Computed values

Q: What does r2SCAN give for Hf₄Fe₄Ge₇ [I4/mmm]?
A: The total DOS at the Fermi energy calculated with SOC is 0.44 per eV per atom.

Task: estimate the r2SCAN result for YMgPtCu [F4̄3m].
Answer: total DOS at the Fermi energy calculated with SOC 0.54 per eV per atom and atomization energy per atom with SOC 4.34 eV atom⁻¹

Q: What does r2SCAN give for TiNb₂Au [P4/mmm]?
A: The total DOS at the Fermi energy calculated with SOC is 1.01 per eV per atom.

Task: estimate the r2SCAN result for HfRuPdGa [I4̄m2].
Answer: total DOS at the Fermi energy calculated with SOC 0.25 per eV per atom

Q: What does r2SCAN give for NdNi₂Sb₂ [I4/mmm]?
A: The total DOS at the Fermi energy calculated with SOC is 0.35 per eV per atom.

Task: estimate the r2SCAN+rVV10 result for CaLa₄Te₅ [I4/m].
Answer: total DOS at the Fermi energy calculated with SOC 0.55 per eV per atom

Q: What does r2SCAN give for UCrB₄ [Pbam]?
A: The total DOS at the Fermi energy calculated with SOC is 0.52 per eV per atom.

Q: What does r2SCAN give for TiPt₁₂Sn₃ [P4/mmm]?
A: The total DOS at the Fermi energy calculated with SOC is 0.32 per eV per atom.